Simulation summary

[r²SCAN] Li₄Cu₈GeSi₃ (#221): volume of the unit cell = 188.5 Å³, number of atoms in the cell = 16, volume per atom = 11.78 Å³
[r²SCAN+rVV10] Cu₂CdGeSe₃S (#8): volume of the unit cell = 350.2 Å³, number of atoms in the cell = 16, volume per atom = 21.89 Å³
[r²SCAN] PdNiGeSi (Pmn21): volume of the unit cell (8 atoms) = 112.7 Å³
[GGA-PBEsol] YScInN₃ (#44): volume of the unit cell = 154.0 Å³, number of formula units Z = 2, volume per atom = 12.83 Å³
[r²SCAN] Si₂BAs (#122): volume of the unit cell = 259.7 Å³, number of formula units Z = 4
[r²SCAN+U+rVV10] V₃OF₁₁ (#2): volume of the unit cell = 363.6 Å³, number of atoms in the cell = 30, volume per atom = 12.12 Å³
[GGA-PBEsol] SrFe₂F₆ (#162): volume of the unit cell (9 atoms) = 128.1 Å³, volume per atom = 14.24 Å³
[GGA-PBEsol] Sc₅SiSeS₃ (#8): volume of the unit cell = 362.5 Å³, number of atoms in the cell = 20, volume per atom = 18.12 Å³
[PET-OMAD-S (machine-learned potential)] beta1-NiZn: volume of the unit cell (Z = 1) = 22.97 Å³, volume per atom = 11.48 Å³
[rMS-RPBEl] CaPdBN (#129): volume of the unit cell = 110.0 Å³, number of atoms in the cell = 8
[MACE-MPA-0 (machine-learned potential)] MgSc₂Fe (#123): volume of the unit cell = 77.74 Å³, number of atoms in the cell = 4
[r²SCAN+D3(BJ)+SOC] Ag₃Ge (#221): volume of the unit cell = 67.65 Å³, number of formula units Z = 1
[r²SCAN+D4] Ta₂Mo₂O₁₁ (#166): volume of the unit cell (hexagonal axes) = 694.8 Å³, number of atoms in the cell = 45, volume per atom = 15.44 Å³
[GGA-PBEsol] Co3Rh (Pm-3m): volume of the unit cell = 45.41 Å³, number of formula units Z = 1
[r²SCAN] MnOsAl (#129): volume of the unit cell (Z = 2) = 75.15 Å³
[HSE] Zn₂ThGe₄O₁₂ (#125): volume of the unit cell (Z = 2) = 472.3 Å³, volume per atom = 12.43 Å³